Within DFT (r2SCAN), K2S2O7 (No. 15) is found to have a strongest infrared line of 1243 cm-1, a strongest infrared line's intensity of 1264 km/mol, a total infrared intensity of 4823 km/mol and a highest polar longitudinal frequency of 1343 cm-1. Co3C2 (Pnma) was studied in DFT (r2SCAN), where its formation energy equals 0.41 eV/atom. YPtZn3 (No. 63) was studied in DFT (r2SCAN), where its colour CIELAB (L*) equals 85, its colour CIELAB (a*) equals 0.00, its colour CIELAB (b*) equals 19 and its colour CIELAB (C*) equals 19. Ca5Sn2 (Cccm) was studied in DFT (r2SCAN), where its states at the Fermi level per eV per atom of its element (Ca 3d) equals 0.14, its states at the Fermi level per eV per atom of its element (Sn 5s) equals 0.001 and its states at the Fermi level per eV per atom of its element (Sn 5p) equals 0.088. Within r2SCAN+rVV10 with HSE06 band edges, interstitial Cd in HgCdTe2 (Pmn21) (in the growth that favours it most) (remark: further charges may be stable) is found to have a formation energy with Fermi level at valence band top (charge +2) of 0.64 eV and a formation energy with Fermi level at valence band top (charge +1) of 1.09 eV. Within DFT (r2SCAN), Ba6Mg7F26 (No. 71) is found to have a highest polar longitudinal frequency of 583 cm-1. Within r2SCAN+rVV10, without spin-orbit coupling, averaged at 300 K, over all directions, NaBiSe2 (No. 15) is found to have a mean hole mass of 0.32 mₑ. Be/N-terminated diamond (001) was studied in DFT (r2SCAN), where its interface energy equals 0.90 J/m².